DFT results

* Sr2BiF2 in I4/mmm, (101) surface, 3.9 Å film: HSE06 WF 3.01 eV
* AgBaGe<sub>3</sub> in I4mm: MS1 computed band gap 0.00 eV
* BiS<sub>2</sub>V in P-1: r2SCAN average net Bader charge per Bi atom 0.49 e, average net Bader charge per V atom 1.54 e, average net Bader charge per S atom -1.01 e
* CrHI<sub>4</sub> in C2/c: r²SCAN+U+rVV10 formation energy per atom -0.31 eV/atom
* cubic double perovskite barium magnesium tungstate: B3LYP computed E<sub>g</sub> (direct) 4.72 eV
* Pt2InTe3 in P-3m1: r²SCAN+rVV10 Drude plasma frequency 3.02 eV, √⟨v_F²⟩ 5.68 ×10⁵ m/s, electrical resistivity times electron MFP 33.4 ×10⁻¹⁶ Ω m², plasma frequency along the direction where it is lowest 2.48 eV, Drude plasma energy (maximum over directions) 3.26 eV, resistivity–mean free path product along the best axis 28.7 ×10⁻¹⁶ Ω m²
* YNi2Ga5 in Immm: r2SCAN imaginary part of the interband dielectric function at 0.5 eV 30, imaginary part of the interband dielectric function at 0.75 eV 34, imaginary part of the interband dielectric function at 1 eV 31, imaginary part of the interband dielectric function at 1.25 eV 23, imaginary part of the interband dielectric function at 1.5 eV 22, imaginary part of the interband dielectric function at 2 eV 26
* film of cubic VTc(111) on orthorhombic NiSb<sub>2</sub>(010), lattice match 4: r²SCAN+rVV10 work of separation (WoS) 3.45 J m-2, d<sub>min</sub> (film–substrate) 2.49 Å, work function of VTc minus that of NiSb<sub>2</sub> -0.486 eV